Within r²SCAN+U, NiPtRh₂O₆ in R3 is found to have an E_form of -0.94 eV atom⁻¹.
Within HSE06, CdZrO₃ in R-3 is found to have an E_form of -2.56 eV atom⁻¹.